Simulation summary

With r2SCAN+SOC, we obtain for Pd3Ni2Co4 in C2/m, no. 12 a theoretical (BH)_max of 223 kJ/m³ and a total spin magnetisation (μ₀M_spin) of 1.06 T.
Calculations on Fe3Sc2Ge4 in Fmmm, no. 69 with r2SCAN+SOC yield a theoretical (BH)_max of 58 kJ/m³ and a total spin magnetisation (μ₀M_spin) of 0.54 T.